Computed values

## CoNiGe, (10-10) film, about 11 Å thick (on the ordered crystal's own axes), with Pt for the outermost Co
BEEF-vdW results
work function φ: 5.3 eV

## (010) intermetallic VW surface (space group Cmmm)
r²SCAN results
work function φ: 4.9 eV

## L12 FePd3 (space group Pm-3m), (110) surface, ending in FePd over 2 Pd
r²SCAN results
work function φ: 4.4 eV

## (001) intermetallic NbRh$_{8}$ surface (space group I4/mmm), 7.6 Å film
HSE12s results
work function φ: 4.9 eV

## NbMo4, (010) film, about 9 Å thick ({110} on the underlying cubic axes)
SG4 results
work function φ: 4.5 eV

## PrOs4B4 (space group P42/n), (110) surface, ending in B over Os
r²SCAN results
work function φ: 5.2 eV

## (010) intermetallic CaCu$_{5}$Al$_{7}$ surface (space group Imm2), CaCuAl$_{3}$ termination above Al
r²SCAN results
work function φ: 4.0 eV

## Tb4Bi3 (space group I-43d), (211) surface, ending in Tb over Bi
r2SCAN+rVV10 results
work function φ: 2.6 eV

## (0001) intermetallic LaMgPd surface (space group P$\bar{6}$2m), Mg$_{3}$Pd$_{2}$ termination above La$_{3}$Pd
r²SCAN results
work function φ: 3.5 eV

## HfAu3 (space group Pmmn), (001) surface
r²SCAN results
work function φ: 4.6 eV

## (100) intermetallic BaPtGa surface (space group P4/nmm), 6.9 Å film
HSE12s results
work function φ: 2.8 eV

## Pt3In7 (space group Im-3m), (100) surface, ending in PtIn2 (out of PtIn4) over Pt4In4
r²SCAN results
work function φ: 4.1 eV

## cadmium molybdenum nitride CdMoN$_{2}$ (space group P6$_{3}$/mmc), (10$\bar{1}$4) face
r²SCAN results
work function φ: 4.5 eV

## (011) intermetallic SrIr$_{2}$In$_{5}$ surface (space group Immm)
r²SCAN results
work function φ: 3.0 eV

## tin sulfide Sn$_{5}$S$_{6}$ (space group C2/m), (110) face, S termination above Sn and S
r2SCAN+rVV10 results
work function φ: 4.6 eV

## (12$\bar{3}$1) tin ditelluride surface (space group P$\bar{3}$m1)
rev-vdW-DF2 results
work function φ: 4.9 eV

## (10$\bar{1}$0) intermetallic Mg$_{2}$YPd$_{4}$Al surface (space group R$\bar{3}$m), 6.5 Å film
PBEsol results
work function φ: 3.6 eV

## (11$\bar{2}$2) intermetallic Zr$_{5}$Pb$_{3}$ surface (space group P6$_{3}$/mcm)
r²SCAN results
work function φ: 3.8 eV

## Mg2NiAg (space group P4/mmm), (110) surface, 6.5 Å film
PBEsol results
work function φ: 4.0 eV

## (100) intermetallic Ti$_{6}$Ni$_{7}$Ga$_{16}$ surface (space group Fm$\bar{3}$m), no spin
r2SCAN+rVV10 results
work function φ: 4.5 eV

## hafnium cobalt boride Hf$_{2}$Co$_{6}$B, thin (111)-oriented layer, about 9 Å thick (on the ordered crystal's own axes), with Ir for the outermost Co
vdW-DF-cx results
remark: doubtful
work function φ: 5.1 eV

## (111) L21 Pd$_{2}$HfAl surface
r²SCAN results
work function φ: 4.7 eV

## tin niobium sulfide SnNbS$_{2}$ (space group P6$_{3}$/mmc), (10$\bar{1}$1) face, a half layer of Sn termination above S
r²SCAN results
work function φ: 4.5 eV

## Sc4SbS3 (space group P63/mmc), (10-11) surface, ending in Sb (out of ScSb) over Sc, Sc, S, S, ScS, ScSb, S, Sc (out of ScSb) and Sc
r²SCAN results
work function φ: 3.7 eV

## Ca9Sn3N2 (space group P-3m1), (10-11) surface, ending in Ca over CaSn3
r²SCAN results
work function φ: 3.3 eV

## ThGeSe (space group I4/mmm), (103) surface, ending in Ge over Se
r²SCAN results
work function φ: 4.4 eV

## (001) intermetallic NdIrIn$_{2}$ surface (space group Cmcm), In termination above NdIr
r²SCAN results
work function φ: 4.0 eV

## lithium germanide LiGe (space group I4$_{1}$/a), (101) face, a half layer of Li termination above Ge and 2 Li
r²SCAN results
work function φ: 3.7 eV

## titanium zinc carbide Ti$_{3}$ZnC (space group Pm$\bar{3}$m), (111) face, a half layer of C termination above Ti$_{3}$Zn
r²SCAN results
work function φ: 4.8 eV

## (001) KNbO$_{2}$F surface (space group P4/mmm)
r²SCAN results
work function φ: 2.2 eV

## yttrium platinum silicide YPt$_{2}$Si (space group Pnma), (201) face
r²SCAN results
work function φ: 4.1 eV

## (0001) Zr$_{4}$SiC$_{3}$ surface (space group P6$_{3}$/mmc), Zr termination above C
r²SCAN results
work function φ: 4.6 eV